DFT results

At the optB86b-vdW level, L12 FePd3 shows a unit cell volume of 57.36 Å³ and a number of atoms in the cell of 4.